monolayer BiOI on Ta(100) / r²SCAN+rVV10 with HSE06 band edges (remark: the sheet didn't stay whole; this method failed a lab check: a barrier's change between two contacts, against spectra) / hole injection barrier: 2.241 eV
crystalline HfZrC$_2$/amorphous HfO$_2$ gate stack / r²SCAN with HSE06 band edges (remark: a learned potential made the glass; doubtful) / hole injection barrier: 3.353 eV
crystalline Zr$_3$TaN$_4$/amorphous Al$_2$O$_3$ gate stack, with 2 O/nm² at the interface / r²SCAN with HSE06 band edges (remark: a learned potential made the glass; doubtful) / hole injection barrier: 4.301 eV
crystalline Sc/amorphous ZrO$_2$ gate stack / r²SCAN with HSE06 band edges (remark: a learned potential made the glass; doubtful) / hole injection barrier: 4.339 eV